formula  space group  functional  result
HfAlC2  R-3m  PW91  volume of the unit cell (hexagonal axes, Z = 3) 137.2 Å³; volume per atom 11.43 Å³
Cu3SbTe2Se2  C2  GGA-PBEsol  unit cell volume (16 atoms) 393.5 Å³; volume per atom 24.59 Å³
β-Li3TaO4  -  MACE-MPA-0 (machine-learned potential)  volume of the unit cell (Z = 8) 620.4 Å³
pyrite-type MgO2  -  HSE  unit cell volume 112.9 Å³; number of atoms in the cell 12; volume per atom 9.410 Å³
VAu  P21/m  r²SCAN  volume of the unit cell (4 atoms) 62.05 Å³
FePtNi2  Pm  EAM (force field)  unit-cell volume (12 atoms) 138.9 Å³
TiIrRhAl  I-4m2  r²SCAN  cell volume (8 atoms) 113.0 Å³
Ta4W3Mo4  C2/m  EAM (force field)  unit cell volume 362.8 Å³; number of atoms in the cell 22; volume per atom 16.49 Å³
monazite-type LaAsO4  P21/c  r²SCAN  volume of the conventional unit cell (Z = 4) 333.6 Å³
NbW2PdSi5  Cm  r²SCAN  unit-cell volume 256.7 Å³; number of formula units Z 2; volume per atom 14.26 Å³
HfZr2S4Se2  P-3m1  r²SCAN+D3(BJ)  unit cell volume (9 atoms) 210.9 Å³
MnCl2  P-3m1  r²SCAN  cell volume (3 atoms) 71.55 Å³; volume per atom 23.85 Å³